Simulation summary

P3221 SiO2(01-11) on I-42d CuAlTe2(110) / r2SCAN+rVV10 with HSE06 band edges / valence-band offset (SiO2 minus CuAlTe2) -3.47 eV / conduction-band offset (SiO2 minus CuAlTe2) 2.29 eV